DFT results

Compound	Symmetry	System	Theory	Result	expt.
Na3BaSrN	P3m1	-	PBEsol, harmonic	ratio of upper to lower edge frequency of the lowest phonon band gap (PBEsol, 1 if no gap) 1.31; E$_{ZPE}$ from PBEsol phonons 22.1 meV per atom; phonon entropy at 298 K calculated with the PBEsol functional 261.0 J/(mol K)	-
Li3Be4Si4	I4/mmm	element: Li	PBEsol, harmonic	ratio of upper to lower edge frequency of the lowest phonon band gap (PBEsol, 1 if no gap) 1.03; E$_{ZPE}$ from PBEsol phonons 59.8 meV per atom; phonon entropy at 298 K calculated with the PBEsol functional 217 J/(mol K); normalized first moment of the Li partial phonon DOS (PBEsol) 274 1/cm; average force constant of the Li atoms from DFT-PBEsol 33 N/m; single-axis r.m.s. vibration amplitude of lithium at 0 K calculated with the PBEsol functional 0.1026 Å	-
KF3	R-3m	-	PBEsol, harmonic	ratio of upper to lower edge frequency of the lowest phonon band gap (PBEsol, 1 if no gap) 1.45; E$_{ZPE}$ from PBEsol phonons 38.2 meV per atom; phonon entropy at 298 K calculated with the PBEsol functional 131.2 J/(mol K); vibrational heat capacity at 298 K from PBEsol harmonic phonon calculations 89.6 J/(mol K)	-
BaO	No. 194	-	PBEsol, harmonic	ratio of upper to lower edge frequency of the lowest phonon band gap (PBEsol, 1 if no gap) 1; E$_{ZPE}$ from PBEsol phonons 32.1 meV per atom; phonon entropy at 298 K calculated with the PBEsol functional 70.2 J/(mol K); vibrational heat capacity at 298 K from PBEsol harmonic phonon calculations 46.4 J/(mol K)	BaO (Fm-3m): heat capacity = 47.4 J/(mol K) (298.15 K); BaO (cubic, Fm-3m): standard entropy = 72.1 J/(mol K) (298 K)
double perovskite Ba$_2$DyTaO$_6$	No. 87	-	PBEsol, harmonic	ratio of upper to lower edge frequency of the lowest phonon band gap (PBEsol, 1 if no gap) 1.23; E$_{ZPE}$ from PBEsol phonons 50.4 meV per atom; phonon entropy at 298 K calculated with the PBEsol functional 274 J/(mol K)	-
HoIr2Si2	I4/mmm	-	PBEsol, harmonic	ratio of upper to lower edge frequency of the lowest phonon band gap (PBEsol, 1 if no gap) 1.78; E$_{ZPE}$ from PBEsol phonons 41.4 meV per atom; phonon entropy at 298 K calculated with the PBEsol functional 147.5 J/(mol K); vibrational heat capacity at 298 K from PBEsol harmonic phonon calculations 110.5 J/(mol K)	-
NiAs-type IrSb	-	element: Sb	PBEsol, harmonic	ratio of upper to lower edge frequency of the lowest phonon band gap (PBEsol, 1 if no gap) 1; E$_{ZPE}$ from PBEsol phonons 22.8 meV per atom; phonon entropy at 298 K calculated with the PBEsol functional 82.0 J/(mol K); vibrational heat capacity at 298 K from PBEsol harmonic phonon calculations 48.2 J/(mol K); normalized first moment of the Sb partial phonon DOS (PBEsol) 144 1/cm; single-axis r.m.s. vibration amplitude of antimony at 298 K calculated with the PBEsol functional 0.071 Å	-
LuCoO3 perovskite	Pnma	-	PBEsol, harmonic	ratio of upper to lower edge frequency of the lowest phonon band gap (PBEsol, 1 if no gap) 1.08; E$_{ZPE}$ from PBEsol phonons 67.2 meV per atom; phonon entropy at 298 K calculated with the PBEsol functional 92.5 J/(mol K)	-
SrGaSnH	No. 156	element: Sr	PBEsol, harmonic	ratio of upper to lower edge frequency of the lowest phonon band gap (PBEsol, 1 if no gap) 1.07; E$_{ZPE}$ from PBEsol phonons 58.0 meV per atom; phonon entropy at 298 K calculated with the PBEsol functional 127.6 J/(mol K); normalized first moment of the Sr partial phonon DOS (PBEsol) 100 1/cm; average force constant of the Sr atoms from DFT-PBEsol 58 N/m; single-axis r.m.s. vibration amplitude of strontium at 0 K calculated with the PBEsol functional 0.0465 Å	-
RbBO2	Fd-3m	-	PBEsol, harmonic	ratio of upper to lower edge frequency of the lowest phonon band gap (PBEsol, 1 if no gap) 1.18; E$_{ZPE}$ from PBEsol phonons 79.3 meV per atom; phonon entropy at 298 K calculated with the PBEsol functional 72.4 J/(mol K); vibrational heat capacity at 298 K from PBEsol harmonic phonon calculations 69.6 J/(mol K)	RbBO2 (R-3c): standard entropy = 94.3 J/(mol K) (298 K), heat capacity = 74.1 J/(mol K) (298 K)
Li$_2$SrAs$_2$	No. 139	-	PBEsol, harmonic	ratio of upper to lower edge frequency of the lowest phonon band gap (PBEsol, 1 if no gap) 1.4; E$_{ZPE}$ from PBEsol phonons 39.1 meV per atom; phonon entropy at 298 K calculated with the PBEsol functional 156.0 J/(mol K); vibrational heat capacity at 298 K from PBEsol harmonic phonon calculations 112.0 J/(mol K)	-
CsNa$_2$Sb	No. 225	element: Na	PBEsol, harmonic	ratio of upper to lower edge frequency of the lowest phonon band gap (PBEsol, 1 if no gap) 1.23; E$_{ZPE}$ from PBEsol phonons 16.5 meV per atom; phonon entropy at 298 K calculated with the PBEsol functional 197.2 J/(mol K); normalized first moment of the Na partial phonon DOS (PBEsol) 116 1/cm; average force constant of the Na atoms from DFT-PBEsol 19 N/m; single-axis r.m.s. vibration amplitude of sodium at 0 K calculated with the PBEsol functional 0.0853 Å	-
Li$_2$CrO$_4$	No. 122	-	PBEsol, harmonic	ratio of upper to lower edge frequency of the lowest phonon band gap (PBEsol, 1 if no gap) 1.12; E$_{ZPE}$ from PBEsol phonons 77.0 meV per atom; phonon entropy at 298 K calculated with the PBEsol functional 126.7 J/(mol K); vibrational heat capacity at 298 K from PBEsol harmonic phonon calculations 125.3 J/(mol K)	-
ThRu$_4$Sb$_{12}$	No. 204	-	PBEsol, harmonic	ratio of upper to lower edge frequency of the lowest phonon band gap (PBEsol, 1 if no gap) 1; E$_{ZPE}$ from PBEsol phonons 27.5 meV per atom; phonon entropy at 298 K calculated with the PBEsol functional 626 J/(mol K); vibrational heat capacity at 298 K from PBEsol harmonic phonon calculations 403 J/(mol K)	-
LiNdO$_2$	No. 59	-	PBEsol, harmonic	ratio of upper to lower edge frequency of the lowest phonon band gap (PBEsol, 1 if no gap) 1; E$_{ZPE}$ from PBEsol phonons 60.7 meV per atom; phonon entropy at 298 K calculated with the PBEsol functional 78.4 J/(mol K)	-
RbBiHf$_2$O$_6$	No. 146	-	PBEsol, harmonic	ratio of upper to lower edge frequency of the lowest phonon band gap (PBEsol, 1 if no gap) 1.02; E$_{ZPE}$ from PBEsol phonons 53.3 meV per atom; phonon entropy at 298 K calculated with the PBEsol functional 253 J/(mol K)	-
Zr$_5$BeIn$_3$	No. 193	element: Be	PBEsol, harmonic	ratio of upper to lower edge frequency of the lowest phonon band gap (PBEsol, 1 if no gap) 1.68; E$_{ZPE}$ from PBEsol phonons 30.7 meV per atom; phonon entropy at 298 K calculated with the PBEsol functional 327.6 J/(mol K); vibrational heat capacity at 298 K from PBEsol harmonic phonon calculations 209.7 J/(mol K); normalized first moment of the Be partial phonon DOS (PBEsol) 432 1/cm	-
K$_4$OI$_2$	No. 139	element: K	PBEsol, harmonic	ratio of upper to lower edge frequency of the lowest phonon band gap (PBEsol, 1 if no gap) 1.12; E$_{ZPE}$ from PBEsol phonons 20.7 meV per atom; phonon entropy at 298 K calculated with the PBEsol functional 322.0 J/(mol K); vibrational heat capacity at 298 K from PBEsol harmonic phonon calculations 168.7 J/(mol K); normalized first moment of the K partial phonon DOS (PBEsol) 107 1/cm; single-axis r.m.s. vibration amplitude of potassium at 298 K calculated with the PBEsol functional 0.176 Å	-
Rb$_2$Sr(TeO$_3$)$_2$	No. 148	-	PBEsol, harmonic	ratio of upper to lower edge frequency of the lowest phonon band gap (PBEsol, 1 if no gap) 1.1; E$_{ZPE}$ from PBEsol phonons 46.6 meV per atom; phonon entropy at 298 K calculated with the PBEsol functional 364 J/(mol K)	-
Rb2PdF6	Fm-3m	-	PBEsol, harmonic	ratio of upper to lower edge frequency of the lowest phonon band gap (PBEsol, 1 if no gap) 1.78; E$_{ZPE}$ from PBEsol phonons 43.8 meV per atom; phonon entropy at 298 K calculated with the PBEsol functional 299.7 J/(mol K); vibrational heat capacity at 298 K from PBEsol harmonic phonon calculations 193.5 J/(mol K); octahedral tilt mode frequency (PBEsol, negative if imaginary) 56 1/cm	-
Th2OsN4	I4/mmm	-	PBEsol, harmonic	ratio of upper to lower edge frequency of the lowest phonon band gap (PBEsol, 1 if no gap) 1; E$_{ZPE}$ from PBEsol phonons 61.1 meV per atom; phonon entropy at 298 K calculated with the PBEsol functional 159.6 J/(mol K); vibrational heat capacity at 298 K from PBEsol harmonic phonon calculations 137.2 J/(mol K)	-
Ra2CdWO6	Fm-3m	-	PBEsol, harmonic	ratio of upper to lower edge frequency of the lowest phonon band gap (PBEsol, 1 if no gap) 1.12; E$_{ZPE}$ from PBEsol phonons 50.5 meV per atom; phonon entropy at 298 K calculated with the PBEsol functional 284 J/(mol K); ω$_{tilt}$ of the octahedra (PBEsol, negative if imaginary) 64 1/cm	-
UCo$_2$B$_2$	No. 139	-	PBEsol, harmonic	ratio of upper to lower edge frequency of the lowest phonon band gap (PBEsol, 1 if no gap) 1.17; E$_{ZPE}$ from PBEsol phonons 56.5 meV per atom; phonon entropy at 298 K calculated with the PBEsol functional 109.5 J/(mol K)	-
LiTlPo	No. 62	-	PBEsol, harmonic	ratio of upper to lower edge frequency of the lowest phonon band gap (PBEsol, 1 if no gap) 2.99; E$_{ZPE}$ from PBEsol phonons 21.7 meV per atom; phonon entropy at 298 K calculated with the PBEsol functional 150.6 J/(mol K)	-